## Sr2Pd3AuBi4 in P-4m2
r²SCAN+rVV10 results
unscreened plasma energy of the conduction electrons: 4.00 eV
smallest principal value of unscreened ħω_p: 3.15 eV
lowest plasmon energy: 10.94 eV
−Re(ε)/Im(ε) at a wavelength of 633 nm: 0.36
solar absorptance αs (opaque): 42 %
fraction of daylight transmitted by a 10-nm-thick film: 42 %

## YHfRh in Pnma
r²SCAN results
unscreened plasma energy of the conduction electrons: 2.48 eV
smallest principal value of unscreened ħω_p: 2.07 eV
lowest plasmon energy: 13.63 eV
solar absorptance αs (opaque): 49 %
fraction of daylight transmitted by a 10-nm-thick film: 31 %
hyperbolic bandwidth: 0.00 eV

## Pt3CuB in R-3m
r²SCAN results
unscreened plasma energy of the conduction electrons: 5.34 eV
lowest plasmon energy: 20.87 eV
−Re(ε)/Im(ε) at a wavelength of 633 nm: 0.49
solar absorptance αs (opaque): 36 %
fraction of daylight transmitted by a 10-nm-thick film: 29 %
hyperbolic bandwidth: 0.00 eV

## ScZrPdIn in P4mm
r²SCAN results
unscreened plasma energy of the conduction electrons: 3.99 eV
smallest principal value of unscreened ħω_p: 3.91 eV
lowest plasmon energy: 12.49 eV
solar absorptance αs (opaque): 45 %
fraction of daylight transmitted by a 10-nm-thick film: 27 %
hyperbolic bandwidth: 0.00 eV

## MgHf5Rh6 in Immm
r²SCAN results
unscreened plasma energy of the conduction electrons: 4.02 eV
smallest principal value of unscreened ħω_p: 2.91 eV
lowest plasmon energy: 12.83 eV
−Re(ε)/Im(ε) at a wavelength of 633 nm: 0.13
solar absorptance αs (opaque): 43 %
fraction of daylight transmitted by a 10-nm-thick film: 43 %

## NiPtZnAl in P4mm
r²SCAN results
unscreened plasma energy of the conduction electrons: 6.04 eV
smallest principal value of unscreened ħω_p: 5.37 eV
lowest plasmon energy: 17.48 eV
−Re(ε)/Im(ε) at a wavelength of 633 nm: 0.44
solar absorptance αs (opaque): 36 %
fraction of daylight transmitted by a 10-nm-thick film: 38 %

## Er2Mn3Si5 in P4/mnc
r²SCAN results
unscreened plasma energy of the conduction electrons: 1.73 eV
smallest principal value of unscreened ħω_p: 1.30 eV
lowest plasmon energy: 18.33 eV
solar absorptance αs (opaque): 48 %
fraction of daylight transmitted by a 10-nm-thick film: 23 %
hyperbolic bandwidth: 0.00 eV

## Y3Pd3Ga8 in Immm
r²SCAN results
unscreened plasma energy of the conduction electrons: 3.17 eV
smallest principal value of unscreened ħω_p: 2.84 eV
lowest plasmon energy: 14.24 eV
solar absorptance αs (opaque): 42 %
fraction of daylight transmitted by a 10-nm-thick film: 18 %
hyperbolic bandwidth: 0.00 eV

## CrAl5 in R-3c
r²SCAN results
unscreened plasma energy of the conduction electrons: 3.35 eV
smallest principal value of unscreened ħω_p: 3.11 eV
lowest plasmon energy: 17.08 eV
solar absorptance αs (opaque): 36 %
fraction of daylight transmitted by a 10-nm-thick film: 9 %
hyperbolic bandwidth: 0.00 eV

## La3Ni7Ga2 in R-3m
r²SCAN results
unscreened plasma energy of the conduction electrons: 2.71 eV
smallest principal value of unscreened ħω_p: 2.40 eV
lowest plasmon energy: 12.47 eV
−Re(ε)/Im(ε) at a wavelength of 633 nm: 0.10
solar absorptance αs (opaque): 40 %
fraction of daylight transmitted by a 10-nm-thick film: 22 %

## Pd4Cu3 in R-3m
r²SCAN results
unscreened plasma energy of the conduction electrons: 4.76 eV
smallest principal value of unscreened ħω_p: 4.22 eV
−Re(ε)/Im(ε) at a wavelength of 633 nm: 0.62
solar absorptance αs (opaque): 32 %
fraction of daylight transmitted by a 10-nm-thick film: 28 %
hyperbolic bandwidth: 0.00 eV

## Pd8In2As in Immm
r²SCAN results
unscreened plasma energy of the conduction electrons: 4.55 eV
smallest principal value of unscreened ħω_p: 3.79 eV
−Re(ε)/Im(ε) at a wavelength of 633 nm: 0.48
solar absorptance αs (opaque): 36 %
fraction of daylight transmitted by a 10-nm-thick film: 29 %
hyperbolic bandwidth: 0.00 eV

## ZrNi2Pt in I-4m2
r²SCAN results
unscreened plasma energy of the conduction electrons: 3.96 eV
smallest principal value of unscreened ħω_p: 3.88 eV
lowest plasmon energy: 14.34 eV
solar absorptance αs (opaque): 45 %
fraction of daylight transmitted by a 10-nm-thick film: 16 %
hyperbolic bandwidth: 0.00 eV

## BaPt2SbAs in P21/m
r²SCAN results
unscreened plasma energy of the conduction electrons: 4.13 eV
smallest principal value of unscreened ħω_p: 2.04 eV
lowest plasmon energy: 12.49 eV
−Re(ε)/Im(ε) at a wavelength of 633 nm: 0.40
solar absorptance αs (opaque): 45 %
fraction of daylight transmitted by a 10-nm-thick film: 42 %

## Pd7SbP2 in I4/mmm
r²SCAN results
unscreened plasma energy of the conduction electrons: 4.46 eV
smallest principal value of unscreened ħω_p: 2.17 eV
lowest plasmon energy: 16.56 eV
−Re(ε)/Im(ε) at a wavelength of 633 nm: 0.22
solar absorptance αs (opaque): 40 %
fraction of daylight transmitted by a 10-nm-thick film: 32 %

## ZrNiGa2 in Cmcm
r²SCAN results
unscreened plasma energy of the conduction electrons: 3.59 eV
smallest principal value of unscreened ħω_p: 3.03 eV
lowest plasmon energy: 16.44 eV
solar absorptance αs (opaque): 47 %
fraction of daylight transmitted by a 10-nm-thick film: 23 %
hyperbolic bandwidth: 0.00 eV